First-principles data

PbInBr2F [Pmmn, No. 59] by r²SCAN+rVV10 → electron mass (along a) 0.40 m_e, electron mass (along b) 0.49 m_e, electron mass (along c) 0.54 m_e
Fe3Pd4Cu [I4/mmm, No. 139] by r²SCAN → colour CIELAB (L*) 82, colour CIELAB (a*) 0.00, colour CIELAB (b*) 1, colour CIELAB (C*) 1
ML Bi2Se3 contacted by PdBi2 by r²SCAN+rVV10 → unrelaxed work of separation 0.399 J/m², spacing 3.15 Å, work function of the contact 3.85 eV, change of vacuum level on adding the sheet 0.729 eV
K2Cu(CO3)2 [Fdd2, No. 43] by r²SCAN → vibrational free energy (50 K) 91 meV/atom, vibrational free energy (100 K) 89 meV/atom, vibrational free energy (200 K) 77 meV/atom, vibrational free energy (298 K) 58 meV/atom, vibrational free energy (600 K) -33 meV/atom, vibrational free energy (1000 K) -203 meV/atom
K2LiCuF6 [Fm-3m, No. 225] by r²SCAN → distance to the next valence band of its spin 0.15 eV
Ca2YZn [P4mm, No. 99] by r²SCAN → plasma frequency 2.28 eV, rms Fermi velocity 3.28 ×10⁵ m/s, resistivity times mean free path 34.9 ×10⁻¹⁶ Ω m², lowest plasma frequency 2.25 eV, highest plasma frequency 2.34 eV, resistivity times mean free path along best axis 33.6 ×10⁻¹⁶ Ω m²
YSc2Sn [Cmcm, No. 63] by r²SCAN → largest spin moment within a sphere 0.30 μB
PrSn2 [Cmmm, No. 65] by r²SCAN → energy of formation -0.7 eV/atom
BaAg2SiTe2S2 [C2, No. 5] by r²SCAN+rVV10 → bulk modulus 38 GPa
vanadium(III) chloride [R-3c, No. 167] by PBEsol+SOC → density of states within about 0.4 eV of the Fermi level 0.646 states/eV per atom, largest spin moment on one atom 1.907 μB, largest orbital moment on one atom, in size 0.045 μB
LaNiRhSi2 [P4/nmm, No. 129] by r²SCAN → interband ε2 (0.5 eV) 49, interband ε2 (0.75 eV) 48, interband ε2 (1 eV) 36, interband ε2 (1.25 eV) 25, interband ε2 (1.5 eV) 18, interband ε2 (2 eV) 14
yttrium hexaboride [Pm-3m, No. 221], (110) surface plane, thickness t = 11.5 Å by HSE06 → density of states within about 0.2 eV of the Fermi level 0.126 states/eV per atom
Ba4SrCa4 [I4/mmm, No. 139] by r²SCAN → log moment slope with log volume 0.50, hydrostatic bulk modulus 11.1 GPa
Zn2Ge3O8 [C2/m, No. 12], hole-type charge carriers by r²SCAN + SOC → Seebeck coefficient at 300 K (doping 1e+18 per cm³) 657 μV/K, Seebeck coefficient at 300 K (doping 1e+19 per cm³) 459 μV/K, Seebeck coefficient at 300 K (doping 1e+20 per cm³) 263 μV/K, Seebeck coefficient at 300 K (doping 1e+21 per cm³) 87 μV/K
MgZn4SeTe4 [Imm2, No. 44] by PBEsol (remark: without LO-TO splitting) → top optical phonon 271 cm-1
MgMn4Ta4Nb4O24 [P1, No. 1] by r²SCAN+U → bulk modulus 141 GPa
Y2BiIrO8 [Cmmm, No. 65] by r²SCAN → distance to the next valence band of its spin 0.06 eV
Rb3TeF [Pm-3m, No. 221] by r²SCAN → lowest optical phonon at the zone centre (negative if imaginary) 49.38 cm⁻¹, mean lattice thermal conductivity at 300 K 0.627 W/(m K), mean lattice thermal conductivity at 300 K with a single isotope of each element 0.629 W/(m K)
La3CoSn [Pm-3m] by r²SCAN+rVV10 (remark: doubtful: it includes the strain energy of another functional's geometry) → energy of formation -0.5 eV/atom
Ca2NbO3N [Cmc2_1, No. 36] by r²SCAN → mean Bader basin volume (Ca) 12.3 Å³, mean Bader basin volume (Nb) 10.2 Å³, mean Bader basin volume (O) 15.7 Å³, mean Bader basin volume (N) 17.0 Å³
ordered CsI0.25Cl0.75 [Cmmm, No. 65], v_Cl^{0} center, 4e site (0.25, 0.25, 0), under Cl-rich conditions by r²SCAN+rVV10 → defect formation energy 4.7 eV
open-framework silicon (Si24) [Cmcm, No. 63], under biaxial strain of +0.5% in the (010) plane by r²SCAN (remark: without LO-TO splitting) → top optical phonon 531 cm-1; vs experiment: unstrained Si (Fd-3m): highest zone-centre phonon 520 cm⁻¹ (Raman scattering)
amorphous Al2O3 with a largely disordered AlSr metal gate by r²SCAN with HSE06 band edges (remark: a learned potential made the glass; doubtful) → hole barrier 5.25 eV
ordered Y2Se0.5S2.5 [C2/m, No. 12] by TASK → calculated excess of the least direct gap over the band gap in TASK 0.00 eV
Ca3YZn4 [Amm2, No. 38] by r²SCAN → mean linear thermal expansion at 300 K in the full quasi-harmonic approximation by r2SCAN 19.6 10⁻⁶/K, share of the positive part of the expansion at 300 K that modes with a negative Grüneisen parameter cancel, by r2SCAN 4 %, product of Young's modulus and the square of r2SCAN's mean linear expansion at 300 K 12.0 J/(m³ K²)
CaMgAu4 [C2/m, No. 12] by r²SCAN → absorption of a small sphere in water (400 to 700 nm) 28 μm²/μm³, absorption of a small sphere in water (700 to 1350 nm) 5.4 μm²/μm³
PbSnTe2 [R3m], +2.4% uniaxial strain along [1-100] by LDA → energy relative to the unstrained cell 2.451 meV/atom, uniaxial stress, positive in tension 1.016 GPa
CoNi5 [Amm2] by r²SCAN → log moment slope with log volume 0.59, hydrostatic bulk modulus 222 GPa
9R-barium ruthenate [R-3m, No. 166], Ca_Ba center (site 2 of 2), substitution level 1/6 by r²SCAN → lattice constant a 5.737 Å, lattice constant c 21.52 Å, change in volume per atom -0.812 %
Ba8Pd4Pt [R-3m] by r²SCAN → net spin moment (with spin-orbit coupling) 0.61 μB per formula unit
RuIrP [F-43m, No. 216] by r²SCAN (remark: metallic, and in good metals electrons carry most of the heat) → bulk over shear modulus 3.34, longitudinal sound speed 5.57 km/s, transverse sound speed 2.58 km/s, mean sound speed 2.90 km/s, Debye temperature 358 K, minimum lattice thermal conductivity 1.0 W/(m K)
V6AlP [Pm-3] by r²SCAN → elastic constant (C11) 332 GPa, elastic constant (C12) 123 GPa, elastic constant (C44) 76.6 GPa